DFT results

When SiS2 (Ibam) is measured, the standard entropy is 80.3 J/(mol K) (298 K). When orthorhombic SiS2 is calculated with r2SCAN+rVV10, the vibrational entropy S_vib at T = 50 K is 10.5 J/(mol K), the vibrational entropy S_vib at T = 100 K is 26.4 J/(mol K), the vibrational entropy S_vib at T = 200 K is 54.0 J/(mol K), the vibrational entropy S_vib at T = 298 K is 76.2 J/(mol K), the vibrational entropy S_vib at T = 600 K is 122.4 J/(mol K) and the vibrational entropy S_vib at T = 1000 K is 159.3 J/(mol K).
When Rh2Au [P-3m1] is calculated with PBEsol+DMFT, the Sommerfeld coefficient is 11.229 mJ/(mol K²).
When ordered Ba0.5Sr0.5Zn2 [Imm2, orthorhombic] is calculated with r2SCAN, the energy above the convex hull is 25 meV atom⁻¹, the cohesive energy is 1.83 eV per atom, the electronic density of states at the Fermi level N(EF) is 0.52 per eV per atom, the bare electronic specific heat coefficient γ is 3.66 mJ/(mol K²) and the mass density is 5.46 g cm⁻³.
When Ta2CuCo3Ni2 [Cmmm] is calculated with PBEsol+DMFT, the Sommerfeld coefficient is 5.288 mJ/(mol K²).